- CsCl-type RhIn, Rh(3d) photoemission peak, reference: rhodium, in space group 225: r²SCAN binding energy from the Fermi level 306.75 eV, binding energy shift -0.45 eV, initial state part of the shift -0.66 eV, screening part of the shift 0.21 eV